First-principles data

Compound	Space group	Theory	Result
Ti5Ga3O	P63/mcm	r²SCAN	mean Bader basin volume V_Bader of Ti 11.1 Å³; mean Bader basin volume V_Bader of Ga 21.4 Å³; mean Bader basin volume V_Bader of O 10.4 Å³
LaNi2Si2	I4/mmm	r²SCAN	mean Bader basin volume V_Bader of La 19.9 Å³; mean Bader basin volume V_Bader of Ni 14.2 Å³; mean Bader basin volume V_Bader of Si 16.6 Å³